La9AlGe3S21 (space group R3) by r2SCAN => band-gap shift per unit pressure -26.1 meV/GPa, computed hydrostatic deformation potential of the gap (dE_g/dlnV) 1.65 eV, K 63.2 GPa
P4/mmm NbRu(101) on I4/mmm Ca4Bi2O(001) by r²SCAN+rVV10 => shortest nearest-neighbor distance across the interface 2.88 Å, potential step due to the interface dipole 1.04 eV
CsKNpCl₆ (space group P3̄1c, trigonal) by r²SCAN+U => centre of gravity of the occupied Np 5f states with respect to the top of the valence band -0.80 eV, Cl 3p PDOS per atom integrated over occupied states 5.5, centre of gravity of the occupied Cl 3p states with respect to the top of the valence band -1.50 eV
Ni₄BGe (space group P4/mmm, tetragonal) by optB88-vdW => DOS near EF (about ±0.2 eV) 0.444 states/eV per atom
AlB₄N₅ (space group I4̄, tetragonal), P = 8 GPa by DD-RSH-CAM => computed Eg (direct) 6.972 eV
EuYNi₂Ge₄ (space group Amm2, orthorhombic), Mössbauer signal from 151Eu nuclei by r2SCAN => europium isomer shift referenced to EuF₃ -8.3 mm/s, quadrupole coupling eQV_zz at the Eu site 7.43 mm/s, electric field gradient Vzz at Eu 5.91 ×10²¹ V/m², Eu-site field-gradient asymmetry parameter 0.32
amorphous Al₂O₃-Ta₂O₅ (27 mol% Ta₂O₅, balance Al₂O₃) by r²SCAN+rVV10 (remark: a learned potential made the glass; this method failed its lab check; its conductivities tend to be low) => κ at 300 K in the Allen-Feldman model 0.994 W/mK, thermal diffusivity κ/(ρc) at 300 K 0.415 mm²/s
CeSb2 (space group Cmce) by r²SCAN+rVV10 => Ce 5d projected DOS at the Fermi level (states/eV per Ce atom) 0.14, Ce 4f projected DOS at the Fermi level (states/eV per Ce atom) 1.11, Sb 5s projected DOS at the Fermi level (states/eV per Sb atom) 0.020, Sb 5p projected DOS at the Fermi level (states/eV per Sb atom) 0.19
Mg(0001) contact to 1L-WSSe (S side down) by r²SCAN+rVV10 with HSE06 band edges (remark: this method failed a lab check: a barrier's change between two contacts, against spectra) => n-type barrier height 0.339 eV, p-type barrier height 1.59 eV
perovskite LaNiO₃ (space group R3̄c, rhombohedral) by r²SCAN+U => unsigned quadrupole coupling constant (QCC) of Ni 1.32 MHz, highest zero-field quadrupole resonance frequency of the Ni nuclei 0.661 MHz, electric field gradient Vzz at O 11.7 ×10²¹ V/m², O-site field-gradient asymmetry parameter 0.02, unsigned quadrupole coupling constant (QCC) of O 7.21 MHz, highest zero-field quadrupole resonance frequency of the O nuclei 2.16 MHz
LaPtAgAl₂ (space group P4/nmm, tetragonal) by r2SCAN => ratio of absorption cross-section to particle volume for a small sphere suspended in water at wavelengths of 400 to 700 nm 26 μm²/μm³, ratio of absorption cross-section to particle volume for a small sphere suspended in water at wavelengths of 700 to 1350 nm 5.4 μm²/μm³
MnSn4Te5 (space group I4) by HSE06 (remark: not the ground state) => largest single-site spin moment (m_max) 4.513 μB
YCrAl5 (space group P4/mmm) by r2SCAN => average QTAIM charge of Y 1.36 e, average QTAIM charge of Cr -1.06 e, average QTAIM charge of Al -0.06 e
C₉H₂₄Ga₂N₂ (space group P2/c, monoclinic) by r²SCAN+rVV10 => B/G 1.64, longitudinal sound velocity 3.37 km s⁻¹, shear-wave speed cs 1.95 km s⁻¹, vm 2.17 km s⁻¹, Debye temperature 317 K, minimum lattice thermal conductivity 0.98 W/mK
Sc₂(CN₂)₃ (space group R3̄c, rhombohedral) by r2SCAN => Fröhlich polaron constant α of conduction electrons 3.19, electron-polaron binding energy Eb 248 meV, mean polar LO phonon energy 76 meV
SrMgAg₂Ga₂ (space group P3̄m1, trigonal) by PET-OMAD-S (machine-learned potential) => shear modulus (VRH average) 28.78 GPa, Young's modulus (Voigt–Reuss–Hill average) 73.20 GPa, single-crystal elastic constant C11 117.2 GPa, single-crystal elastic constant C12 48.63 GPa, single-crystal elastic constant C13 24.58 GPa, single-crystal elastic constant C33 73.01 GPa
18H-SiC by r2SCAN => electronic dielectric constant 6.62, lattice contribution to the permittivity ε_latt 3.33, n 2.57, optical birefringence 0.046, electronic zero-frequency reflectivity R(0) 0.194, αel 3.22 Å³ per formula unit [measured: SiC (hexagonal (synthetic moissanite), P63mc): size of the birefringence 0.043 (single crystal, at 589 nm); SiC (moissanite, P63mc): refractive index 2.69 (single crystal); SiC (phase not stated): electronic permittivity 6.7 (approximate)]
MgIr₄Zn₂Ge (space group P4/mmm, tetragonal) by r2SCAN => R(450 nm) 48 %, R(550 nm) 46 %, R(633 nm) 44 %, R(650 nm) 44 %
CuMnO2 (space group C2/m), ion: O, by: vacancy, directions: 1 by r²SCAN+U (on a learned potential's structures, which DFT didn't relax again where its forces were small, with any size correction from that potential's own relaxations) (remark: here with no correction for the supercell's size) => diffusion barrier of oxygen vacancies along the easiest route 0.87 eV
P63/mmc Ru(10-11) on Pmc21 ScAlN2(110) [wurtzite (10-10)] by r²SCAN+rVV10 => shortest nearest-neighbor distance across the interface 2.01 Å, potential step due to the interface dipole 1.88 eV
Ta2V3Si (space group P63/mmc) by r2SCAN => r2SCAN logarithmically averaged phonon energy ħω_log 19.1 meV, London magnetic penetration depth of the defect-free crystal from r2SCAN 77 nm, coherence length ξ of the defect-free superconductor calculated with the r2SCAN functional 25 nm, superconducting gap variation over the Fermi surface (r2SCAN) 39 %, electron–phonon coupling constant times mean square phonon energy in r2SCAN 439 meV²
NaGaSn2F8 (space group P-1) by r2SCAN => electron DOS mass mde 1.7 m_0, effective density of states for electrons at T = 300 K 5.6e+19 cm^-3, spacing of the two lowest CBs 0.15 eV, hole mass 1.4 m_0, hole DOS effective mass 2.6 m_0, NV (300 K) 1e+20 cm^-3
Ag₂GaAlSe₂S₂ (space group C2, monoclinic) by strained cells' stresses (r²SCAN) => longitudinal modulus M passed to AMSET 83 GPa
La₃Rh₉SiB₅ (space group P6̄2m, hexagonal) by r2SCAN => magnetic moment 0.00 μB per atom